| Formula | Space group | System | Functional | Result |
|---|---|---|---|---|
| Li4RhZrO6 | C2 | - | r2SCAN shifted to the HSE06 gap | refractive index at 589 nm (at 26° from c) 1.77; refractive index at 589 nm (at 34° from b) 2.08; refractive index at 589 nm (at 39° from a) 2.83 |
| MgCd2Zn2O5 | R3m | -1% biaxial strain in the (10-10) plane | SevenNet-0+D3(BJ) (machine-learned potential) | volume 13.7 Å³ per atom |
| FrOsF₆ | R3̄m, rhombohedral | +2% (101̄0) biaxial strain | DFT (r2SCAN) | lowest optical phonon at the zone centre (negative if imaginary) -30.48 cm⁻¹ |
| C₆H₂₆As₂Mn₃N₈S₆ | P1̄, triclinic | - | r2SCAN+rVV10 | elastic constant (C45) -1.0 GPa; elastic constant (C46) -2.4 GPa; elastic constant (C56) -3.6 GPa |
| Hf₂Ni₃AgAl₂ | P3m1, trigonal | - | DFT (r2SCAN) | energy of formation -0.50 eV per atom |
| ZrTe₂S₆ | C2/m, monoclinic | - | r2SCAN+rVV10 | mean Bader charge (Zr) 2.18 e; mean Bader charge (Te) 1.28 e; mean Bader charge (S) -0.79 e |
| BaCrC | P4/nmm | - | r2SCAN+rVV10 | exfoliation energy 59.0 meV/Å²; exfoliation energy 138 meV/atom; layer states at Fermi level 0.65 per eV per atom; layer work function 2.98 eV; layer net moment 3.07 μB per formula unit |
| CaMg4SnBi2 | R-3m | - | hybrid DFT (HSE06) | net moment 0.00 μB per atom |
| HfV₂C₂ | R3̄m, rhombohedral | - | AM05 | volume 11.3 Å³ per atom |
| Sc3Pt3Al8 | C2/m | - | DFT (r2SCAN) | shear modulus 51.6 GPa; Young's modulus 136 GPa; Poisson ratio 0.31; density 6.58 g/cm³; hydrostatic bulk modulus 117 GPa; universal anisotropy index 1.2 |
| Mg₁₀Zn₃In₃ | P6̄2m, hexagonal | - | DFT (r2SCAN) | unscreened plasma energy of free electrons 4.86 eV; least unscreened plasma energy over polarisations 4.79 eV; lowest plasmon 11.50 eV; plasmonic quality −ε1/ε2 at 633 nm 1.6; sunlight absorbed by an opaque piece 16 %; daylight through a 10 nm film 17 % |
| BiNbO₄ | Cmc2₁, orthorhombic | [010] axis strained by +2.25%, remaining dimensions unchanged | DFT (PBEsol) | lowest optical phonon at the zone centre (negative if imaginary) -96.36 cm⁻¹; mean electronic relative permittivity 6.526; long-wavelength refractive index (mean over directions) 2.555 |
| YSc4 | I4/mmm | - | DFT (r2SCAN) | interband ε2 (0.5 eV) 50; interband ε2 (0.75 eV) 35; interband ε2 (1 eV) 28; interband ε2 (1.25 eV) 25; interband ε2 (1.5 eV) 20; interband ε2 (2 eV) 12 |
| Zr4NiGe | I422 | - | WC | density of states within about 0.2 eV of the Fermi level 1.183 states/eV per atom |
| ScV₃N₄ | Cmmm, orthorhombic | - | DFT (PBEsol) | lowest optical phonon at the zone centre (negative if imaginary) -132.2 cm⁻¹ |
| Si₃As₄ | P4̄3m, cubic | - | r2SCAN+SOC | r2SCAN gap with the coupling 0.67 eV |